DFT results

Compound & Symmetry & Functional & Remark & Result \\
\hline
Fe3PdP2 & Pmc21 & r2SCAN & - & average atomic basin volume of iron from Bader analysis 9.9 Å^3; average atomic basin volume of palladium from Bader analysis 14.5 Å^3; average atomic basin volume of phosphorus from Bader analysis 13.5 Å^3 \\
K2PrSmS4 & P2/m & HSE06 & 4f levels left out & calculated energy gap 3.11 eV \\